Simulation summary

DFT (PBEsol) run on Pu1 Tl3 in Pm3̄m, no. 221 finished: density = 13.84 g/cm³, mean distance to the nearest neighbour = 3.313 Å, lattice constant a = 4.685 Å, mean distance from the Tl site to its 12 nearest neighbours = 3.313 Å; vs measured: Pu1 Tl3 (disordered Mg type, P63/mmc): density = 12.4 g/cm³ (from X-ray cell)
r2SCAN meta-GGA run on Ag1 As1 Se2 in R3̄m, no. 166 finished: shear modulus = 26.2 GPa, Young's modulus = 70.1 GPa, Poisson ratio = 0.34, density = 6.59 g/cm³, hydrostatic bulk modulus = 71.0 GPa, universal anisotropy index = 0.90
r2SCAN+rVV10 with HSE06 band edges run on HfS₂(0001)/Ba₂ZnN₂(101) interface finished: valence offset (film less substrate) = -1.04 eV, conduction offset (film less substrate) = -0.373 eV
r2SCAN meta-GGA run on Al3 Co2 Pt1 in P3̄m1, no. 164 finished: volume = 12.6 Å³/atom
r2SCAN meta-GGA run on HfCu6Al in Pmm2 finished: reflectance (450 nm) = 53 %, reflectance (550 nm) = 55 %, reflectance (633 nm) = 58 %, reflectance (650 nm) = 59 %
r2SCAN meta-GGA run on Am1 H6 Ir1 Na1 in F4̄3m, no. 216 finished: energy above hull = 0.0 meV/atom, cohesive energy = 3.30 eV/atom, density = 7.76 g/cm³, formation energy with spin-orbit coupling = -0.561 eV/atom
r2SCAN+rVV10 run on Br1 I2 Na3 in Immm, no. 71 finished: energy above hull = 11 meV/atom, cohesive energy = 2.87 eV/atom, density = 3.67 g/cm³, formation energy with spin-orbit coupling = -1.559 eV/atom
DFT (PBEsol) run on Ba1 Gd1 O2 in R3̄m, no. 166 finished: plasma energy (carriers by spin, each) = 2.8 eV, states at Fermi level (carriers by spin, each) = 0.19 per eV per atom, electron phonon coupling lambda (carriers by spin, each) = 0.34, transport electron phonon coupling (carriers by spin, each) = 0.34
r2SCAN+U shifted to the HSE06 gap run on Fe1 O15 Sr5 Ti4 in C2/m, no. 12 finished: theoretical onset above band gap = 0.16 eV, onset of direct absorption at 10 per μm = 2.58 eV, direct absorption at 589 nm = 0.41 per μm, efficiency of an ideal solar cell 0.5 μm thick by direct absorption = 17.7 %
r2SCAN + SOC run on LaAlGe in I41md (remark: The undoped crystal's own electrons and holes change the coefficient by 10 μV/K or more up to 10²⁰ per cm³ at 300 K, up to 10²¹ at 600 K and up to 10²¹ at 900 K, and the second set's often at heavier doping and lower temperature too. Those values, of which some even have their sign reversed, hang on the overlap, and on giving electrons and holes the same relaxation time. r2SCAN can close a real gap. HSE06 gives these bands no gap) finished: undoped conductivity over relaxation time (a, 300 K) = 43 ×10¹⁸ per Ω m s, undoped conductivity over relaxation time (a, 600 K) = 61 ×10¹⁸ per Ω m s, undoped conductivity over relaxation time (a, 900 K) = 82 ×10¹⁸ per Ω m s, undoped conductivity over relaxation time (c, 300 K) = 28 ×10¹⁸ per Ω m s, undoped conductivity over relaxation time (c, 600 K) = 41 ×10¹⁸ per Ω m s, undoped conductivity over relaxation time (c, 900 K) = 56 ×10¹⁸ per Ω m s
r2SCAN+rVV10 run on Ag2 Ba2 Ce1 S5 in C2/m, no. 12 finished: theoretical band gap = 0.46 eV
r2SCAN+rVV10 run on Im-3m Li(110) on P-62m Pd2Si(11-21), fit 4 finished: work of separation = 2.24 J/m², shortest distance across = 2.46 Å, contact potential = -1.76 eV